Computed values

According to r2SCAN+rVV10, orthorhombic GeS2 (Fdd2) has a density of states effective mass for electrons of 3.7 m_0, an electron effective density of states (Nc) at 300 K of 1.8e+20 per cm³, a ΔE to next CB of 0.05 eV, an effective mass (holes) of 7.9 m_0, a mdh* of 9.3 m_0 and an effective density of states in the valence band at 300 K of 7.1e+20 per cm³.

At the r2SCAN level, hexagonal lithium samarium germanide LiSmGe (P6̄2m, no. 189) shows a u_rms,∥c(Li, 298 K) of 0.111 Å, an rms vibrational amplitude of lithium in a direction perpendicular to c at 298 K of 0.120 Å, a u_rms,∥c(Sm, 298 K) of 0.082 Å, an rms vibrational amplitude of samarium in a direction perpendicular to c at 298 K of 0.086 Å, a u_rms,∥c(Ge, 298 K) of 0.078 Å and an rms vibrational amplitude of germanium in a direction perpendicular to c at 298 K of 0.089 Å.

At the HSE06 with spin–orbit coupling level, monoclinic SnCdCu₂TeSe₃ (Cm, no. 8) shows an effective mass of electrons of 0.09 m_0.

According to LDA, trigonal cobalt nickel tungsten phosphide CoNiW₂P₄ (P3̄m1, no. 164) (at a pressure of 3 GPa) has a volume per atom of 12.7 A^3/atom.

At the r2SCAN+rVV10 level, Ni₃B(010) on Bi₂Te₂Se(0001) (remark: this method failed a lab check: work of separation) shows an ideal work of separation (W_sep) of 2.16 J/m2.

At the r2SCAN+U level, triclinic bismuth cobalt iron oxide Bi₅CoFe₄O₁₅ (P1, no. 1) shows a C24 of -23.6 GPa, a C25 of -13.2 GPa, a C26 of -19.2 GPa, a C34 of -7.3 GPa, a C35 of 0.8 GPa and a C36 of 7.8 GPa.

According to r2SCAN+rVV10, trigonal SnTi₃Se₃Te₅ (P3m1, no. 156) (lattice parameters set to Ti₃VSe₃Te₅ values) has a ⟨dNN⟩ of 2.711 Å and a mean Sn-site bond distance (CN = 6) of 2.878 Å.

At the r2SCAN level, NaCa2PuO6 (P21/c) shows a minimum plutonium–oxygen bond distance d_min of 1.98 Å, a minimum sodium–oxygen bond distance d_min of 2.27 Å and a minimum calcium–oxygen bond distance d_min of 2.33 Å.

At the PBEsol level, tetragonal Ni₂PtMn intermetallic (P4/mmm, no. 123) shows a longitudinal sound speed in the polycrystalline material of 5.324 km s⁻¹, a polycrystalline transverse sound velocity of 2.895 km s⁻¹ and a Debye temperature from elastic constants of 418.9 K.

According to PET-OMat-S (machine-learned potential), rhombohedral ordered Sn₀.₄Si₀.₂Ge₀.₄ (R3m, no. 160) (at a pressure of 2 GPa) has a lowest ω_opt(Γ) (< 0 if imaginary) of 26.53 cm⁻¹.

At the r2SCAN with HSE06's shift level, amorphous Hf30La30Al21Si19 oxide (remark: a learned potential made the glass) shows a calculated optical gap E_opt from Tauc extrapolation of 5.879 eV and a real part of the refractive index at 633 nm of 1.899.

According to r2SCAN+rVV10+SOC, CsAg2RhF6 (R-3) (+1.6% uniaxial strain along [11-20]) has a volume per atom of 17.1 A^3/atom.